DFT results

Within r2SCAN+rVV10, C12H9FOS2 [P2_1, no. 4] is found to have an average Bader charge of C of 0.04 e, an average Bader charge of H of 0.09 e, an average Bader charge of O of -1.19 e, an average Bader charge of S of 0.29 e and an average Bader charge of F of -0.69 e.
TlSc(SO4)2 [P-3m1, no. 164] was studied in r2SCAN, where its average Bader charge of Tl equals 0.90 e, its average Bader charge of Sc equals 2.24 e, its average Bader charge of S equals 4.14 e and its average Bader charge of O equals -1.43 e.
Within r2SCAN, RuPdGa2 [Fm-3m, no. 225] is found to have an average Bader charge of Ru of -0.60 e, an average Bader charge of Pd of -0.57 e and an average Bader charge of Ga of 0.59 e.
Within r2SCAN+U, BaVOF4 [Fdd2, no. 43] is found to have an average Bader charge of Ba of 1.76 e, an average Bader charge of V of 2.23 e, an average Bader charge of O of -0.90 e and an average Bader charge of F of -0.77 e.